DFT results

We ran r2SCAN with HSE06 band edges on a substitutional tungsten impurity at the niobium site in Sc₁₁Nb₃O₂₄ in P1, #1 (1a position with (x, y, z) = (0.61, 0.08, 0.78)) (remark: further charges may be stable) and found that its E(0/+) - E_VBM is 3.79 eV.

We ran GFN1-xTB (tight binding) on Ge7Si3 in R3m (remark: doubtful: the gap is so narrow that the bands may be inverted) and found that its directional harmonic mean hole mass ⟨1/mh*⟩⁻¹ is 0.089 m_0.